Calculations on NbFe$_{5}$ in No. 216 with r²SCAN yield an electric field gradient V$_{zz}$ at Nb of 0.00 ×10²¹ V/m².